Calculated properties

1. dyscrasite (Ag3Sb) (space group Pmm2, no. 25): r2SCAN+rVV10 unit cell volume 77.54 Å³, number of atoms in the cell 4, volume per atom 19.38 Å³
2. TaHf3N2 (space group P6_3/mmc, no. 194): DFT (r2SCAN) unit cell volume 176.0 Å³, number of atoms in the cell 12
3. In2Mg2LaBa (space group P-3m1, no. 164): DFT (r2SCAN) unit cell volume 193.3 Å³, number of atoms in the cell 6, volume per atom 32.21 Å³
4. Sn2BaO5 (space group C2/c, no. 15): DFT (r2SCAN) unit cell volume (32 atoms) 499.2 Å³, volume per atom 15.60 Å³
5. Hf4CO (space group Pmmm, no. 47): MACE-MPA-0 (machine-learned potential) unit cell volume (24 atoms) 379.9 Å³
6. Al5P2As3 (space group I-4m2, no. 119): DFT-PBEsol unit cell volume (20 atoms) 437.1 Å³, volume per atom 21.85 Å³
7. AuCsCl2 (space group P6_3/mmc, no. 194): r2SCAN+rVV10 unit cell volume (8 atoms) 377.6 Å³, volume per atom 47.20 Å³
8. RuIr11 (space group P-1): DFT (r2SCAN) unit cell volume (12 atoms) 169.7 Å³